Simulation summary

crystal, symmetry, case, theory, result
CuGaP2Cl4, "Ccce, no. 68", -, r²SCAN+rVV10 shifted to the HSE06 gap, onset of direct absorption at 1 per μm 4.22 eV; computed onset above band gap 0.03 eV; onset of direct absorption at 10 per μm 4.32 eV; direct absorption at 589 nm 0.00 per μm; efficiency of an ideal solar cell 0.5 μm thick by direct absorption 0.0 %
Ta4GeSi7, "Pmm2, no. 25", in the W4GeSi7 lattice, r²SCAN, density of states within about 0.4 eV of the Fermi level 0.255 states/eV per atom
C41H35FeNP2, "P1, no. 1", -, r²SCAN+rVV10, "electrons per atom (filled shells, C 2p) 2.9; band centre from the valence band top (filled shells, C 2p) -5.57 eV; electrons per atom (filled shells, P 3p) 2.6; band centre from the valence band top (filled shells, P 3p) -4.88 eV"
(1 0 0)-oriented intermetallic Fe4Ir surface, "I4/m, no. 87", "outermost layer Fe, subsurface Fe and Ir", r²SCAN, outer atoms move out from slab middle (Fe) -0.15 Å
Na3Y3TeS8, "R-3m, no. 166", -, r²SCAN, electron mass (in the ab plane) 0.40 m_e; electron mass (along c) 0.93 m_e
PdSi (111) [Pnma]/Zn (0001) [P63/mmc] stack, -, -, r²SCAN+rVV10, work of separation 1.82 J/m²; shortest distance across 2.52 Å; contact potential 0.35 eV
MoCoNi6, Amm2, -, r²SCAN + spin-orbit coupling, "orbital moments (spins along b, Co) 0.062 μB; orbital moments (spins along c, Co) 0.060 μB"
intermetallic Zr2V3Ni, "P63/mmc, no. 194", -, r²SCAN, formation energy -0.12 eV per atom
Y3PdAl5, P-62m, -, r²SCAN, colour CIELAB (L*) 78; colour CIELAB (a*) -1; colour CIELAB (b*) 1; colour CIELAB (C*) 2
BaPd(IO3)4, "P1, no. 1", -, r²SCAN, mean electron effective mass 5.50 electron masses
Na2CdCl4, Pbam, "(111) surface, ending in Cl over Cl and Na", r²SCAN, surface energy 0.24 J/m²
intermetallic Pd2Al3, "P63/mmc, no. 194", -, PBEsol, volume 16.8 Å³ per atom
potassium cerium protactinium sulfide (K2CePaS4), "P2/m, no. 10", -, r²SCAN+rVV10, computed band gap 0.00 eV
sodium uranium fluoride (Na2UF8), "I4/mmm, no. 139", -, r²SCAN, mean Bader charge (Na) 0.92 e; mean Bader charge (U) 3.34 e; mean Bader charge (F) -0.65 e
BaZr(BO3)2, "R-3, no. 148", Zr vacancy defect (VZr), r²SCAN with HSE06 band edges, transition level above valence band (0/-2) 1.98 eV; transition level below conduction band (0/-2) 4.07 eV; transition level above valence band (-3/-4) 2.67 eV; transition level below conduction band (-3/-4) 3.38 eV
R3m NiS(11-20) on Pm-3m BaSnO3(100), -, -, r²SCAN+rVV10, shortest distance across 2.06 Å; interface dipole 0.51 eV